BaSc(AsO4)2 in C2/m was studied in r2SCAN, where its formation enthalpy equals -2.18 eV per atom. NaCu3F6 in Cmmm was studied in r2SCAN+U, where its Cu 3d partial density of states at the Fermi level per eV per Cu atom equals 1.23 and its F 2p partial density of states at the Fermi level per eV per F atom equals 0.095.